Simulation summary

melt-quenched amorphous SiC:H (31 at.% Si, 35 at.% C and 34 at.% H, ρ = 2.326 g/cm³) by r2SCAN+rVV10 (remark: a learned potential made the glass; this method failed its lab check; its conductivities tend to be low) → Allen-Feldman thermal conductivity at 300 K 0.951 W/(m K), thermal diffusivity at 300 K 0.475 mm²/s
Pb2FeBiO6 [No. 225] by PET-OMat-S (machine-learned potential) → volume 14 Å³ per atom
amorphous S0.78Sb0.22 by r2SCAN+rVV10 (remark: a learned potential made the glass) → harmonic heat capacity (100 K) 0.277 J/(g K), harmonic heat capacity (150 K) 0.348 J/(g K), harmonic heat capacity (200 K) 0.391 J/(g K), harmonic heat capacity (250 K) 0.418 J/(g K), harmonic heat capacity (300 K) 0.435 J/(g K), harmonic heat capacity (400 K) 0.453 J/(g K)
YRu2GeSi [I4mm], +3% biaxial strain in the (001) plane, other dimensions held by GGA-PBEsol → lowest optical phonon at the zone centre (negative if imaginary) 113.0 cm⁻¹